Task: estimate the HSE06 result for Na$_{2}$BeSiO$_{4}$ (P2$_{1}$/c).
Answer: electronic part of the relative permittivity (ε$_{el}$) 2.45, RI 1.56, birefringence 0.009, sub-bandgap reflectance 0.048 and electronic part of the polarisability (α$_{el}$) 6.66 Å³ per formula unit